DFT results

| Crystal | Space group | Case | Functional | Remark | Formation energy with Fermi level at valence band top (charge +1) [eV] | Formation energy with Fermi level at valence band top (charge 0) [eV] |
|---|---|---|---|---|---|---|
| Sr$_2$ScGaS$_5$ | Cmc2$_1$, #36 | Zr-on-Sc substitution, in the growth environment that most promotes this defect | r2SCAN with HSE06 band edges | further charges may be stable | -1.99 | 0.28 |